formula & space group & case & theory & remark & result \\
\hline
non-crystalline Si$_{0.71}$Al$_{0.29}$O$_{1.11}$N$_{0.5}$ & - & - & r²SCAN+rVV10 & a learned potential made the glass & density ρ 2.787 g/cm^3; modulus of elasticity 140.606 GPa; average coordination number of the cations 4.110; average bond length d$_{avg}$ 1.721 Å; energy of formation ΔE$_{f}$ -2.342 eV per atom \\
C$_{20}$F$_{14}$N$_{4}$ & P-1 & at 3 GPa & rVV10 & - & calculated E$_{g}$ 1.5 eV \\
Ta$_{3}$NbW & C2/m & - & DFT-r2SCAN & - & elastic constant C$_{46}$ -7.9 GPa \\
Sr$_{3}$(BO$_{3}$)As & P6$_{3}$/mmc & conduction electrons & r²SCAN with spin–orbit coupling & - & max. power factor/τ (T = 600 K) 35 ×10¹⁰ W/(m K² s); max. power factor/τ (T = 900 K) 50 ×10¹⁰ W/(m K² s) \\
Ca3IrCu2 & Pnma & - & DFT-r2SCAN & - & mean net atomic charge of Ca from Bader analysis 1.32 e; mean net atomic charge of Ir from Bader analysis -1.77 e; mean net atomic charge of Cu from Bader analysis -1.09 e \\
Sc$_{2}$HfZnN & P4/mmm & - & DFT-PBEsol & - & elastic tensor component C$_{33}$ 325.3 GPa; elastic tensor component C$_{44}$ 89.99 GPa; isotropically averaged Drude plasma energy 3.253 eV; intraband plasma frequency ω$_{p}$ (E ∥ ab) 2.903 eV; c-axis Drude plasma frequency 3.859 eV; ⟨ρλ⟩ (orientational average) 19.95 10⁻¹⁶ Ω m² \\
KPaN$_{2}$ & R-3m & - & r²SCAN shifted to the HSE06 gap with spin–orbit coupling & - & photon energy hν at the 1 per micron onset of direct absorption 3.33 eV; calculated energy difference ΔE (absorption onset minus band gap) 0.32 eV; photon energy hν at the 10 per micron onset of direct absorption 3.64 eV; direct absorption coefficient at 589 nm 0.00 per μm; ideal solar cell efficiency η (thickness L = 0.5 μm, direct absorption) 2.0 % \\
LaZnGa2 & Cmcm & - & vdW-DF-C09 & - & electronic DOS in a window of about ±0.2 eV centered on the Fermi energy 0.390 states/eV per atom \\